First-principles data

Calculations on Sr2GaGeAs (space group P21/m) with r²SCAN+rVV10 yield an energy above hull of 88 meV/atom, a cohesive energy of 3.66 eV/atom, a states at Fermi level of 0.014 per eV per atom, an unenhanced Sommerfeld coefficient of 0.15 mJ/(mol K²) and a density of 4.49 g/cm³.
Calculations on tetragonal Co2Pd2Ni (space group I4mm) with PBEsol+DMFT yield an electronic heat capacity coefficient γ of 109.05 mJ/(mol K²).
Calculations on Ba2La4CuPtO10 (space group Cmmm) with r2SCAN yield an isochoric heat capacity (50 K) of 101 J/(mol K), an isochoric heat capacity (100 K) of 218 J/(mol K), an isochoric heat capacity (200 K) of 337 J/(mol K), an isochoric heat capacity (298 K) of 385 J/(mol K), an isochoric heat capacity (600 K) of 430 J/(mol K) and an isochoric heat capacity (1000 K) of 443 J/(mol K).
Calculations on LaCu (space group Pnma) with PBEsol yield a lowest optical phonon at the zone centre (negative if imaginary) of 42.75 cm⁻¹, a mean linear thermal expansion coefficient at 300 K of 13.96 10⁻⁶/K, a mean Grüneisen parameter at 300 K of 1.293, a heat capacity at constant pressure at 300 K of 50.78 J/(mol K) and an entropy at 298.15 K of 92.52 J/(mol K).
Calculations on the (110) surface of MgCoAs (space group Pnma) (5.0 Å film) with PBEsol+DMFT yield an electronic heat capacity coefficient γ of 20.982 mJ/(mol K²).
Calculations on tetragonal NiAu3 (space group P4/mmm) with PBEsol+DMFT yield an electronic heat capacity coefficient γ of 7.156 mJ/(mol K²).
Calculations on monoclinic Sc8Fe2Rh (space group C2/m) with r2SCAN yield an energy above hull of 154 meV/atom, a cohesive energy of 4.37 eV/atom, a states at Fermi level of 0.74 per eV per atom, an unenhanced Sommerfeld coefficient of 19.2 mJ/(mol K²) and a density of 4.22 g/cm³.
With PET-OMAD-S (machine-learned potential), we obtain for rhombohedral ordered In0.5Al0.5P0.5As0.5 (space group R3m) an entropy at 298.15 K of 60.20 J/(mol K).
With r2SCAN, we obtain for orthorhombic Ba2Au5Ga5 (space group Amm2) an energy above hull of 2 meV/atom, a cohesive energy of 3.52 eV/atom, a states at Fermi level of 0.27 per eV per atom, an unenhanced Sommerfeld coefficient of 7.8 mJ/(mol K²), a density of 10.25 g/cm³ and a formation energy with spin-orbit coupling of -0.585 eV/atom.
Calculations on hexagonal FeCoSi (space group P63/mmc) with PBEsol+DMFT yield an electronic heat capacity coefficient γ of 87.24 mJ/(mol K²).
Calculations on orthorhombic TaV2Si6 (space group C222) (+1.5% isotropic strain within the (001) plane) with PBEsol+DMFT yield an electronic heat capacity coefficient γ of 13.968 mJ/(mol K²).
Calculations on rhombohedral HfZr2Co9 (space group R-3m) with PBEsol+DMFT yield an electronic heat capacity coefficient γ of 52.25 mJ/(mol K²).
With r²SCAN+rVV10, quasi-harmonic to first order, at constant pressure, with the electrons' part, if any, we obtain for Ge3As2P (space group C2/m) a heat capacity at constant pressure at 300 K by r2SCAN of 136.8 J/(mol K).
Calculations on orthorhombic ScAgZnSn (space group Pmmm) with r2SCAN yield an energy above hull of 66 meV/atom, a cohesive energy of 3.23 eV/atom, a states at Fermi level of 0.48 per eV per atom, an unenhanced Sommerfeld coefficient of 4.48 mJ/(mol K²), a density of 7.29 g/cm³ and a formation energy with spin-orbit coupling of -0.325 eV/atom.
Calculations on orthorhombic ordered Zr0.5Ti0.5N (space group Pmma) with PBEsol+DMFT yield an electronic heat capacity coefficient γ of 1.712 mJ/(mol K²).
Calculations on hexagonal BaAu2In (space group P63/mmc) with r2SCAN yield an energy above hull of 80 meV/atom, a cohesive energy of 3.46 eV/atom, a states at Fermi level of 0.51 per eV per atom, an unenhanced Sommerfeld coefficient of 4.84 mJ/(mol K²), a density of 9.65 g/cm³ and a formation energy with spin-orbit coupling of -0.637 eV/atom.
Calculations on KZnCrF6 (space group P-31c) with r²SCAN+U yield a vibrational entropy (50 K) of 22.5 J/(mol K), a vibrational entropy (100 K) of 68.4 J/(mol K), a vibrational entropy (200 K) of 157.5 J/(mol K), a vibrational entropy (298 K) of 227.7 J/(mol K), a vibrational entropy (600 K) of 370.8 J/(mol K) and a vibrational entropy (1000 K) of 482.4 J/(mol K).
With r2SCAN, we obtain for Ca3IrAl3Ge2 (space group P-62m) an energy above hull of 75 meV/atom, a cohesive energy of 4.25 eV/atom, a states at Fermi level of 0.70 per eV per atom, an unenhanced Sommerfeld coefficient of 14.85 mJ/(mol K²), a density of 4.94 g/cm³ and a formation energy with spin-orbit coupling of -0.700 eV/atom.
With PBEsol+DMFT, we obtain for orthorhombic ordered HfTa0.5Nb0.5Ge (space group Immm) an electronic heat capacity coefficient γ of 3.192 mJ/(mol K²).
With r²SCAN+U, we obtain for Mn3Cr2Si3O12 garnet a vibrational entropy (50 K) of 14 J/(mol K), a vibrational entropy (100 K) of 64 J/(mol K), a vibrational entropy (200 K) of 196 J/(mol K), a vibrational entropy (298 K) of 316 J/(mol K), a vibrational entropy (600 K) of 596 J/(mol K) and a vibrational entropy (1000 K) of 832 J/(mol K).
With PBEsol+DMFT, we obtain for orthorhombic Co2O (space group Pnnm) an electronic heat capacity coefficient γ of 66.33 mJ/(mol K²).
Calculations on trigonal TiWAl10 (space group P312) with PBEsol+DMFT yield an electronic heat capacity coefficient γ of 16.16 mJ/(mol K²).
With r2SCAN, we obtain for trigonal BaLa2Co (space group P-3m1) an energy above hull of 86 meV/atom, a cohesive energy of 3.61 eV/atom, a states at Fermi level of 0.68 per eV per atom, an unenhanced Sommerfeld coefficient of 6.44 mJ/(mol K²) and a density of 5.31 g/cm³.
Calculations on rhombohedral Bi2MgMnO6 (space group R3) with r²SCAN+U yield an isochoric heat capacity (50 K) of 38 J/(mol K), an isochoric heat capacity (100 K) of 83 J/(mol K), an isochoric heat capacity (200 K) of 159 J/(mol K), an isochoric heat capacity (298 K) of 197 J/(mol K), an isochoric heat capacity (600 K) of 234 J/(mol K) and an isochoric heat capacity (1000 K) of 244 J/(mol K).
Calculations on monoclinic Ag3Co3Al2 (space group Pm) with PBEsol+DMFT yield an electronic heat capacity coefficient γ of 111.28 mJ/(mol K²).
Calculations on orthorhombic La2Ag4In5 (space group Immm) with r2SCAN yield an energy above hull of 43 meV/atom, a cohesive energy of 3.21 eV/atom, a states at Fermi level of 0.39 per eV per atom, an unenhanced Sommerfeld coefficient of 10.1 mJ/(mol K²) and a density of 8.07 g/cm³.
Calculations on Sc5Sn2Bi (space group I4/mcm) with r2SCAN yield an energy above hull of 75 meV/atom, a cohesive energy of 4.28 eV/atom, a states at Fermi level of 0.79 per eV per atom, an unenhanced Sommerfeld coefficient of 14.80 mJ/(mol K²), a density of 5.82 g/cm³ and a formation energy with spin-orbit coupling of -0.652 eV/atom.
With r2SCAN, we obtain for tetragonal CaTi2Sb2O (space group P4/mmm) an energy above hull of 49 meV/atom, a cohesive energy of 4.69 eV/atom, a states at Fermi level of 0.16 per eV per atom, an unenhanced Sommerfeld coefficient of 2.22 mJ/(mol K²), a density of 5.15 g/cm³ and a formation energy with spin-orbit coupling of -1.456 eV/atom.
Calculations on tetragonal ThCo2As2 (space group P4/nmm) with r2SCAN yield an energy above hull of 9 meV/atom, a cohesive energy of 5.00 eV/atom, a states at Fermi level of 0.32 per eV per atom, an unenhanced Sommerfeld coefficient of 3.75 mJ/(mol K²), a density of 10.23 g/cm³ and a formation energy with spin-orbit coupling of -0.769 eV/atom.
Calculations on B2 TiRu (space group Pm-3m) with PBEsol+DMFT yield an electronic heat capacity coefficient γ of 1.316 mJ/(mol K²).
With PBEsol+DMFT, we obtain for NiPtTe10 (space group C2/m) an electronic heat capacity coefficient γ of 14.20 mJ/(mol K²).
Experimentally, HfO2 (monoclinic, P21/c) has a standard entropy of 59.4 J/(mol K) (298 K). With r²SCAN, harmonic, we obtain for antipolar orthorhombic hafnium(IV) oxide (HfO2) a ratio of the lowest phonon gap's upper edge to its lower (1 if there is no gap) by r2SCAN of 1, a zero-point energy by r2SCAN of 68.6 meV per atom and a vibrational entropy at 298 K by r2SCAN of 55.5 J/(mol K).